[r²SCAN+rVV10] ZnAu2Mn (Fm-3m): net magnetisation = 4.24 μB per formula unit
[PBEsol] gadolinium hexaboride (Pm-3m) (remark: other calculations of this phase find no net moment): net magnetisation = 6.75 μB per formula unit
[r2SCAN] LiV2ZnO6 (R3) (remark: another spin order may be lower): net magnetisation = 1.0 μB per formula unit
[r2SCAN] V5B4 (I4/mmm): net magnetisation = 0.00 μB per formula unit
[PBEsol] MnCdTe2 (P-3m1) (remark: another spin order may be lower): net magnetisation = 4.74 μB per formula unit
[r²SCAN+U] AgMn2P2O8 (P-1): net magnetisation = 9.00 μB per formula unit
[r²SCAN+rVV10] Cu3Si4O12 (Im-3) (remark: another spin order may be lower): net magnetisation = 1.00 μB per formula unit
[r2SCAN] Ta3Hf2C3N2 (I4/mmm): net magnetisation = 0.00 μB per formula unit
[PBE] CaGe2F6 (P4_2/m): net magnetisation = 0.00 μB per formula unit
[r²SCAN+rVV10] Dy4Se3 (R-3m) (remark: 4f moments left out): net magnetisation = 0.00 μB per formula unit
[PBEsol] SnZrMn2O6 (R3) (remark: not the ground state): net magnetisation = 10.0 μB per formula unit
[r2SCAN] LuCuO3 (Pnma): net magnetisation = 0.00 μB per formula unit
[PBE] LaAlHfO5 (C2/c): net magnetisation = 0.00 μB per formula unit
[r2SCAN] SnMgP2 (Pna2_1): net magnetisation = 0.00 μB per formula unit
[r²SCAN+U] OsCuPbO5 (C2/c): net magnetisation = 0.00 μB per formula unit
[r2SCAN] Bi2Si6O15 (P63/m): net magnetisation = 0.00 μB per formula unit
[r²SCAN+rVV10] RbF2 (C2/m): net magnetisation = 0.00 μB per formula unit
[r²SCAN+rVV10] silicon phosphide (P6_3/mmc): net magnetisation = 0.00 μB per formula unit
[r2SCAN] Cu4InP10 (R3m): net magnetisation = 0.00 μB per formula unit
[r2SCAN] UCaBa2O6 (P2_1/c): net magnetisation = 0.00 μB per formula unit
[HSE06] FeZrS2 (Pmma) (remark: not the ground state): net magnetisation = 3.02 μB per formula unit
[r2SCAN] AlVNb (Imma): net magnetisation = 0.00 μB per formula unit
[TASK] CaCuFeGe2 (I-4m2) (remark: not the ground state): net magnetisation = 3.05 μB per formula unit
[PBEsol+SOC] SrRuTeO6 (P-31c) (remark: another spin order may be lower): net magnetisation = 2.00 μB per formula unit